Calculated properties

We ran DFT (r2SCAN) on Li2V2O5F2 (Cc) and found that its E_form is -2.66 eV/atom. When Mn2CuAl5 (Amm2, orthorhombic) is calculated with PBEsol+DMFT, the largest long-lived d-shell local moment in the paramagnetic state is 2.257 μ_B and the largest instantaneous d-shell magnetic moment is 2.719 μ_B.